According to PBEsol, Ti2GeSi3 (P2/c) has a cell volume V (12 atoms) of 170.6 Å³.